First-principles data

r2SCAN meta-GGA predicts that Fe2VGe (Fm-3m) has an absorption of a small sphere in water (400 to 700 nm) of 9.1 μm²/μm³ and an absorption of a small sphere in water (700 to 1350 nm) of 3.8 μm²/μm³.

r2SCAN meta-GGA gives the (001) facet of tetragonal Cu$_{2}$O$_{5}$S$_{2}$Sc$_{2}$Sr$_{3}$ (I4/mmm) (terminated by a half-occupied layer of Cu, with S beneath) a tensile surface stress averaged over directions of -1.2 N/m.

r2SCAN+U gives Ca3MgMnO6 (R-3c) (at 600 K) a cubic forces at classical thermal displacements percent of harmonic of 19, a four phonon percent of heat carrying phonons scattering of 12 and a tunnelling percent of conductivity of 24.

a thermal average over PBEsol's bands (fitted to HSE06's) gives rhombohedral AlInO$_{3}$ (R3c) (carriers: electrons) an electrons' conductivity mass on HSE06's bands of 0.326 mₑ.